First-principles data

* Sr3InRhO6 (space group R-3c), at 300 K: r²SCAN lattice thermal conductivity (a) 4.5 W/(m K), lattice thermal conductivity (b) 4.5 W/(m K), lattice thermal conductivity (c) 7.8 W/(m K)
* Tb2Li3SbS6 (space group C2/m): r²SCAN electron density of states mass 1.5 m_e, effective density of conduction states at 300 K 4.6e+19 per cm³, distance to the next conduction band 0.29 eV, hole mass 0.90 m_e, hole density of states mass 1.9 m_e, effective density of valence states at 300 K 6.4e+19 per cm³
* Th2BI2 (space group R-3m): r2SCAN+rVV10 density 7.78 g/cm³, energy above competing phases -63 meV/atom, cohesive energy 5.35 eV/atom, states at Fermi level 0.42 per eV per atom
* AcCe2Na3S6 (space group C2/m): r2SCAN+rVV10 field gradient Vzz (Ac) 14.3 ×10²¹ V/m², field gradient's asymmetry (Ac) 0.12
* CdY2Ge2 (space group P4/mbm), electrons in the conduction band: HSE06 + SOC Seebeck coefficient at 900 K (doping 1e+18 per cm³) 4 μV/K, Seebeck coefficient at 900 K (doping 1e+19 per cm³) 4 μV/K, Seebeck coefficient at 900 K (doping 1e+20 per cm³) 4 μV/K, Seebeck coefficient at 900 K (doping 1e+21 per cm³) 5 μV/K
* SnAlNb4C2 (space group P-6m2): PET-OMAD-S (machine-learned potential) volume 15.0 Å³/atom
* NpFe4P12 (space group Im-3): r²SCAN magnetic moment 0.18 μB/atom [measured: saturation moment per atom 0.0794 μB (filled skutterudite, single crystal, along [100], 5 K, easy axis, below 1 T)]
* GaInAg2Sc4 (space group R-3m): r²SCAN field gradient Vzz (Ag) 0.03 ×10²¹ V/m², field gradient Vzz (In) 0.04 ×10²¹ V/m², field gradient's asymmetry (In) 0.00, quadrupole coupling size (In) 0.779 MHz, highest NQR line (In) 0.130 MHz, field gradient Vzz (Ga) -0.41 ×10²¹ V/m²